First-principles data

| formula | symmetry | theory | remark | magnetic moment [μB/formula unit] |
|---|---|---|---|---|
| cubic Pd₈Sm₃Sb₄ | Fm-3m | r²SCAN | 4f moments left out | 0.00 |